Calculated properties

Compound & Space group & System & Theory & Remark & Result \\
\hline
Ag$_{2}$F$_{5}$ & C2/c, No. 15 & - & r2SCAN & - & 400–700 nm absorption cross section per volume of a sphere in water in the small-particle limit 41 μm²/μm³; 700–1350 nm absorption cross section per volume of a sphere in water in the small-particle limit 17 μm²/μm³ \\
AuBa$_{2}$ & P-3m1, No. 164 & - & r²SCAN+rVV10 & metallic, and in good metals electrons carry most of the heat & electronic part of the thermal conductivity (WF law, r2SCAN, 300 K) 21 W m⁻¹ K⁻¹; Pugh ratio (K/G) 2.30; longitudinal sound velocity v$_{L}$ 2.00 km/s; transverse speed of sound 1.05 km/s; mean sound speed 1.17 km/s; Debye temp. 96 K; minimum lattice thermal conductivity κ$_{min}$ 0.17 W m⁻¹ K⁻¹ \\
GdOCl (001) surface & P4/nmm, No. 129 & terminated by Cl over Gd & r2SCAN & - & direction-averaged surface stress (tensile positive) 1.8 N/m \\
Ga$_{2}$Ag$_{4}$Sr$_{3}$ & C2/m, No. 12 & - & r2SCAN & - & bare conduction-electron plasma energy E$_{p}$ 3.15 eV; minimum unscreened plasma energy over polarizations 2.37 eV; first (lowest) plasmon energy 8.62 eV; −ε′/ε″ (633 nm) 0.62; fraction of incident sunlight absorbed by an opaque specimen 34 %; daylight transmission at 10 nm thickness 33 % \\
AuSbS$_{2}$ & P-1, No. 2 & - & r²SCAN+rVV10 & - & average net Bader charge per Au atom 0.13 e; average net Bader charge per Sb atom 1.23 e; average net Bader charge per S atom -0.68 e \\
YAG (Y3Al5O12) & Ia-3d & W on Y's site & DD-RSH-CAM & - & 300 K emission peak width (FWHM) for capture of a CBM electron by the +2 charge state 0.80 eV \\
LuOBr & P4/nmm, No. 129 & - & HSE06 & - & computed direct gap E$_{g}$^dir 5.50 eV; computed SOC-corrected band gap 5.37 eV; computed lowest direct energy gap with spin–orbit effects 5.37 eV \\
trigonal ZrTe$_{2}$(0001) grown on tetragonal InGaP$_{2}$(001) [zincblende (100)], fit 2 & - & - & r²SCAN+rVV10 & - & minimum atom–atom distance between film and substrate 2.96 Å; interfacial dipole -0.220 eV \\